## amorphous Zr63Ti24Al13
DFT (r2SCAN) results
remark: a learned potential made the glass; not converged
absolute thermoelectric power at 300 K: 1.7 μV K⁻¹